crystal  symmetry  case  theory  remark  result
Bi2 O10 Te2 W1  No. 15  -  r2SCAN+rVV10  -  elastic constant (C44) 28.0 GPa; elastic constant (C55) 35.2 GPa; elastic constant (C66) 34.9 GPa; elastic constant (C15) -4.8 GPa; elastic constant (C25) -1.6 GPa; elastic constant (C35) 11.4 GPa
Pd2PtAg5  Pbam  -  DFT-r2SCAN  -  mean Bader charge (Pd) -0.14 e; mean Bader charge (Pt) -0.38 e; mean Bader charge (Ag) 0.13 e
Co2 Fe1 Ni1  No. 119  under biaxial strain of -1.6% in the (001) plane  SevenNet-0 (machine-learned potential)  -  volume 11.0 Å³/atom
I-42d CuAlSe2(110) on F-43m ZnSe(110)  -  -  r2SCAN+rVV10 with dielectric-dependent hybrid r2SCAN band edges  -  valence offset (film less substrate) 0.58 eV
TaMn3Pd12  P4/mmm  -  SevenNet-0 (machine-learned potential)  -  lowest optical phonon at the zone centre (negative if imaginary) 41.68 cm⁻¹
Ca1 F5 Tl1  No. 15  -  DFT-HSE06  -  calculated least direct gap 5.32 eV; calculated band gap with spin-orbit coupling 5.30 eV; calculated least direct gap with spin-orbit coupling 5.30 eV
CoNi2Pt  P4/mmm  -  DFT-r2SCAN  -  volume 12.0 Å³/atom
As4 Cu1 La2 Ni3  No. 115  -  DFT-r2SCAN  -  interband ε2 (0.5 eV) 63; interband ε2 (0.75 eV) 41; interband ε2 (1 eV) 26; interband ε2 (1.25 eV) 14; interband ε2 (1.5 eV) 13; interband ε2 (2 eV) 15
Cu1 Mo1 O6 Sb1  No. 102  -  DFT-r2SCAN  -  Curie Weiss temperature -341 K
cubic ZnIn2S4  Fd-3m  -  DFT-r2SCAN  -  mean Bader basin volume (Zn) 14.3 Å³; mean Bader basin volume (In) 14.7 Å³; mean Bader basin volume (S) 26.7 Å³
O6 Sb2 Ti1 Zn1  No. 1  -  DFT-r2SCAN  signs depend on the cell's orientation  piezoelectric stress coefficient (e11) 3.15 C/m²; piezoelectric stress coefficient (e12) 0.94 C/m²; piezoelectric stress coefficient (e13) -0.66 C/m²; piezoelectric stress coefficient (e14) -0.88 C/m²; piezoelectric stress coefficient (e15) 1.61 C/m²; piezoelectric stress coefficient (e16) -1.18 C/m²
AgSbTeO6  P-31c  electrons  r2SCAN with spin–orbit coupling  The undoped crystal's own electrons and holes change the coefficient by 10 μV/K or more up to 10¹⁸ per cm³ at 600 K and up to 10¹⁹ at 900 K, and the second set's often at heavier doping and lower temperature too. Those values hang on the gap, and on giving electrons and holes the same relaxation time. r2SCAN usually makes a gap too narrow. HSE06 gives these bands a gap of 1.85 eV  Seebeck coefficient at 900 K (doping 1e+18 per cm³) -273 μV/K; Seebeck coefficient at 900 K (doping 1e+19 per cm³) -278 μV/K; Seebeck coefficient at 900 K (doping 1e+20 per cm³) -132 μV/K
rock salt MgO  -  -  DFT-r2SCAN  -  electron Frohlich coupling 1.74; electron polaron binding 159 meV; electron polaron mass 0.51 m_e; hole Frohlich coupling 3.89; hole polaron binding 367 meV; hole polaron mass 5.9 m_e
Y6SiTe5  C2/m  -  r2SCAN+rVV10  -  resistivity times mean free path along worst axis 26.3 ×10⁻¹⁶ Ω m²
Co1 Ru2  No. 164  -  DFT-r2SCAN  -  density 11.34 g/cm³; energy above competing phases 79 meV/atom; cohesive energy 5.69 eV/atom; states at Fermi level 0.90 per eV per atom
As4 Mg1  No. 92  Sn_As, crystallographic site 8b, atomic coordinates (0.07, 0.68, 0.8)  r2SCAN with HSE06 band edges  -  transition level above valence band (0/-1) 0.34 eV; transition level below conduction band (0/-1) 1.14 eV
Br9 P2 Rb3  No. 164  -  r2SCAN+rVV10  -  nearest neighbours (P–Br) 2.41 Å; nearest neighbours (Rb–Br) 3.59 Å
CeB2O4Cl  P-1  -  r2SCAN+U  -  rms displacement along one axis at 298 K (Ce) 0.079 Å; rms displacement along one axis at 298 K (B) 0.083 Å; rms displacement along one axis at 298 K (O) 0.097 Å; rms displacement along one axis at 298 K (Cl) 0.122 Å
NaLiBaSnO4  I-4  -  DFT (LDA)  -  hole mass (harmonic mean over directions) 1.932 m_e
As4 B2 Ga1 In1(010) surface  No. 1  d_slab = 7.4 Å  BEEF-vdW  -  surface electron affinity 4.67 eV
amorphous Si75Ti25 oxide  -  -  r2SCAN+rVV10  a learned potential made the glass  density 2.44 g/cm³
Se7 Te1 Ti2 Zr2  No. 6  -  rev-vdW-DF2  -  volume 24.0 Å³/atom
Ce3 Ge1 O8  No. 121  -  DFT-r2SCAN  -  volume 13.1 Å³/atom
ordered Hf₀.₅Zr₀.₅O₂  No. 7  W_Hf–Va_O center, chemically ordered alloy  DFT-r2SCAN  -  metastable transition level above valence band (0/-1) 3.79 eV; metastable transition level above valence band (-1/-2) 3.70 eV